DFT-r2SCAN predicts that BaCa2Pb3S6 (space group C2/m) has a cell volume V of 640.6 Å³ and a number of formula units Z of 2.
DFT-r2SCAN gives Ba8SrAu4TaO16 (space group P1) a cell volume V (30 atoms) of 549.9 Å³.
DFT-r2SCAN predicts that TaGaB (space group Cmcm) has a cell volume V (Z = 4) of 150.1 Å³.
DFT-r2SCAN gives HfZrNb2O8 (space group P2) a cell volume V of 145.4 Å³ and a number of formula units Z of 1.
PET-OMat-S (machine-learned potential) gives Mo3IrPt2Si3 (space group P3m1) a cell volume V of 153.7 Å³ and a number of atoms in the cell of 9.
DFT-r2SCAN gives RaPtH3 (space group C2/c) a cell volume V of 336.4 Å³ and a number of formula units Z of 4.
r2SCAN+U gives UPu6O12 (space group R-3) a cell volume V (hexagonal axes, 57 atoms) of 876.1 Å³.
DFT-r2SCAN predicts that KRbZrClI3Br2 (space group P1) has a cell volume V of 347.4 Å³ and a number of atoms in the cell of 9.
r2SCAN+rVV10 gives Pb2CuO2F2 (space group I4/mmm) a cell volume V of 201.0 Å³ and a number of atoms in the cell of 14.
DFT-PBEsol predicts that Nb2IrGe2 (space group P4/mbm) has a cell volume V (10 atoms) of 158.4 Å³.
MACE-MPA-0 (machine-learned potential) predicts that PbSi3Ge4 (space group P-4m2) has a cell volume V (Z = 1) of 191.0 Å³.
MACE-MPA-0 (machine-learned potential) predicts that 8H-ZnS has a cell volume V of 323.5 Å³ and a number of atoms in the cell of 16.
HISS predicts that Zn2GeO4 (space group Imma) has a cell volume V (Z = 4) of 287.4 Å³ and a volume per atom of 10.26 Å³.
MACE-MPA-0 (machine-learned potential) predicts that ZnTaF6 (space group P312) has a cell volume V of 116.4 Å³, a number of atoms in the cell of 8 and a volume per atom of 14.55 Å³.
DFT-HSE06 predicts that Co6PtGe4 (space group P3m1) (remark: doubtful: this method may have relaxed the cell to another structure than the given one) has a cell volume V (Z = 1) of 148.9 Å³.
DFT-HSE06 gives Au5GeO4 (space group P21/c) a cell volume V of 632.4 Å³ and a number of formula units Z of 4.
DFT-r2SCAN gives LiNbN2 (space group P63/mmc) a cell volume V of 84.88 Å³ and a number of formula units Z of 2.
DFT-HSE06 predicts that KAgGeF6 (space group P312) has a cell volume V (9 atoms) of 157.5 Å³ and a volume per atom of 17.50 Å³.
PBE+D3(BJ) gives ordered NbS1.5Te0.5 (space group P-3m1) a cell volume V of 243.4 Å³ and a number of atoms in the cell of 12.
PBE+D3 predicts that trigonal Te (space group P3121) has a cell volume V (3 atoms) of 98.85 Å³.
r2SCAN+rVV10 predicts that PuTeBr (space group Cmcm) has a cell volume V (12 atoms) of 439.4 Å³ and a volume per atom of 36.62 Å³.
BEEF-vdW gives W2Ge (space group P-3m1) a cell volume V of 48.89 Å³ and a number of atoms in the cell of 3.
SevenNet-l3i5 (machine-learned potential) gives HfTaC2 (space group P-3m1) a cell volume V of 50.15 Å³ and a number of formula units Z of 1.
DFT-r2SCAN predicts that GaAlSb2 (space group R3m) has a cell volume V (hexagonal axes) of 350.1 Å³ and a number of formula units Z of 3.